{"formula": "pyrophanite (manganese titanate)", "sg": "R-3", "xc": "r²SCAN", "cell volume V (hexagonal axes, Z = 6) [Å³]": 322.2, "volume per atom [Å³]": 10.74}
{"formula": "ZrSiCSn", "sg": "P3m1", "xc": "GGA-PBEsol", "volume of the unit cell [Å³]": 74.64, "number of formula units Z": 1}
{"formula": "CsY2Br7", "sg": "Cmmm", "xc": "GGA-PBEsol", "cell volume V (20 atoms) [Å³]": 700.8}
{"formula": "Co2MoGa", "sg": "P4/mmm", "xc": "r²SCAN", "unit cell volume [Å³]": 50.04, "number of formula units Z": 1, "volume per atom [Å³]": 12.51}
{"formula": "lithium thiophosphate (Li3PS4)", "sg": "P-43m", "xc": "SCAN+rVV10", "volume of the conventional unit cell [Å³]": 206.8, "number of formula units Z": 1}
{"formula": "LaCuAl3", "sg": "I4mm", "xc": "AM05", "unit cell volume (Z = 2) [Å³]": 191.7, "volume per atom [Å³]": 19.17}
{"formula": "VNiH3", "sg": "Cmcm", "xc": "r²SCAN", "unit-cell volume [Å³]": 135.4, "number of formula units Z": 4}
{"formula": "V2MoRu", "sg": "F-43m", "xc": "r²SCAN", "cell volume [Å³]": 223.2, "number of formula units Z": 4}
{"formula": "Ni11S24", "sg": "P2/m", "xc": "GGA-PBEsol", "cell volume V (35 atoms) [Å³]": 515.2}
{"formula": "Hg4SeS3", "sg": "Pmn21", "xc": "r2SCAN+rVV10", "unit cell volume [Å³]": 422.9, "number of formula units Z": 2}
{"formula": "GaAlS3", "sg": "Cc", "xc": "r2SCAN+D4", "unit-cell volume (20 atoms) [Å³]": 429.0}
{"formula": "B2 potassium bromide", "xc": "r²SCAN", "unit cell volume (Z = 1) [Å³]": 62.84}